Task: estimate the r2SCAN result for Mg5HfIr6 in Cmmm.
Answer: cell volume V (Z = 2) 363.8 Å³

Q: What does EAM (force field) give for CoPd in No. 65?
A: The unit cell volume (16 atoms) is 210.7 Å³ and the volume per atom is 13.17 Å³.

Task: estimate the PBE+D3(BJ) result for Li4Cl3Br in No. 166.
Answer: unit cell volume (hexagonal axes) 404.7 Å³ and number of atoms in the cell 24

Task: estimate the r2SCAN-L result for CsRbHfCl4Br2 in No. 119.
Answer: unit cell volume 563.3 Å³ and number of formula units Z 2

Task: estimate the PBEsol result for rhombohedral perovskite BiAlO3.
Answer: unit-cell volume (hexagonal axes, Z = 6) 330.3 Å³

Q: What does SevenNet-l3i5+D3(BJ) (machine-learned potential) give for C18H15IF3NO in No. 1?
A: The unit-cell volume is 410.7 Å³ and the number of formula units Z is 1.

Task: estimate the BEEF-vdW result for Mn3Ta2O8 in I41/a.
Answer: unit cell volume 1299 Å³ and number of atoms in the cell 104

Task: estimate the optB86b-vdW result for HfZrOCl2 in No. 156.
Answer: unit cell volume 89.20 Å³, number of atoms in the cell 5 and volume per atom 17.84 Å³

Task: estimate the PBE result for Li2PbNb2O7 in No. 139.
Answer: unit cell volume (Z = 2) 292.0 Å³

Task: estimate the AM05 result for KNa2Au3P2 in No. 166.
Answer: unit-cell volume (hexagonal axes, Z = 3) 554.3 Å³

Q: What does r2SCAN give for Ca2YCu2Si2S in R-3m?
A: The unit cell volume (hexagonal axes) is 490.8 Å³, the number of formula units Z is 3 and the volume per atom is 20.45 Å³.

Q: What does PET-OMAD-S (machine-learned potential) give for Ca2PdAu in No. 225?
A: The unit cell volume is 348.9 Å³, the number of atoms in the cell is 16 and the volume per atom is 21.81 Å³.

Q: What does HSE06 give for Mo4IrRhCu2 in P4/mmm?
A: The cell volume V is 111.8 Å³ and the number of formula units Z is 1.

Q: What does r2SCAN give for MgHfBi in No. 129?
A: The unit cell volume is 143.3 Å³ and the number of formula units Z is 2.

Task: estimate the LDA result for CaGa2S2Te2 in No. 5.
Answer: volume of the conventional unit cell 380.5 Å³ and number of formula units Z 2

Task: estimate the SevenNet-0 (machine-learned potential) result for Hf2TaNb2N5 in No. 44.
Answer: unit-cell volume (Z = 2) 226.9 Å³

Task: estimate the MACE-MPA-0 (machine-learned potential) result for NaBeZn3P3 in No. 8.
Answer: volume of the conventional unit cell 293.8 Å³ and number of atoms in the cell 16

Q: What does r2SCAN give for LaPt3Ga2 in P6/mmm?
A: The volume of the conventional unit cell (6 atoms) is 109.8 Å³.

Task: estimate the r2SCANh result for Dy4GaSbS9 in Aea2.
Answer: unit cell volume (120 atoms) 2624 Å³ and volume per atom 21.87 Å³

Q: What does r2SCAN give for CsAu4Sn2 in No. 42?
A: The volume of the unit cell is 761.3 Å³ and the number of formula units Z is 4.

Task: estimate the PBEsol result for ZrTiW2N4 in No. 119.
Answer: cell volume V 163.6 Å³, number of atoms in the cell 16 and volume per atom 10.23 Å³

Q: What does rev-vdW-DF2 give for Sc2In4Te3S5 in No. 6?
A: The volume of the conventional unit cell is 388.3 Å³, the number of formula units Z is 1 and the volume per atom is 27.74 Å³.

Q: What does HSE06+D3 give for C2N2O6S2 in C2/c?
A: The volume of the unit cell is 635.0 Å³ and the number of formula units Z is 4.

Q: What does r2SCAN give for YSc2PuO8 in No. 65?
A: The unit-cell volume (Z = 2) is 317.8 Å³.

Task: estimate the PET-OMat-S (machine-learned potential) result for NbW5Mo2 in No. 131.
Answer: unit cell volume (16 atoms) 260.8 Å³

Q: What does Stillinger-Weber (force field) give for CdZn5S4Te2 in No. 8?
A: The volume of the unit cell is 563.1 Å³, the number of atoms in the cell is 24 and the volume per atom is 23.46 Å³.

Q: What does r2SCAN+rVV10 give for Rb3Ce2HfSe6 in No. 12?
A: The unit cell volume is 732.5 Å³ and the number of formula units Z is 2.

Task: estimate the PET-OMAD-S (machine-learned potential) result for In3Ga2AlP6 in No. 8.
Answer: unit-cell volume 545.5 Å³, number of formula units Z 2 and volume per atom 22.73 Å³

Task: estimate the r2SCAN result for MoV4 in No. 87.
Answer: unit cell volume (Z = 2) 137.0 Å³

Task: estimate the PET-OMat-S (machine-learned potential) result for RbGeBi in No. 186.
Answer: unit cell volume 227.0 Å³ and number of atoms in the cell 6

Q: What does r2SCAN give for zinc-blende ZnS in F-43m?
A: The volume of the unit cell (8 atoms) is 156.4 Å³.

Q: What does PBEsol give for InAlS3 in P63/mmc?
A: The cell volume V is 204.1 Å³ and the number of formula units Z is 2.